First-principles data

| crystal | space group | method | remark | magnetic moment [μB/formula unit] |
|---|---|---|---|---|
| CrGaInO₆Sc | R3 | r2SCAN | another spin order may be lower | 3.0 |
| Cd₄HgS₅ | R3m | HSE06 | - | 0.00 |